Q: What does BEEF-vdW give for TiCoSn (space group F-43m)?
A: The Ti spin moment is 0.31 Bohr magnetons and the Co spin moment is 0.36 Bohr magnetons.